Hg4InGa7O16 (space group Pmc21) / r2SCAN+rVV10 / cell volume V: 674.2 Å³ / number of formula units Z: 2
Ge3Si2 (space group I41/amd) / HISS / cell volume V: 426.6 Å³ / number of formula units Z: 4
CuZn10Ga3Al4V6N24 (space group P1) / r²SCAN / cell volume V (Z = 1): 539.5 Å³ / volume per atom: 11.24 Å³
Al4AsSb3 (space group R3m) / HSE06 / cell volume V (hexagonal axes): 664.8 Å³ / number of formula units Z: 3 / volume per atom: 27.70 Å³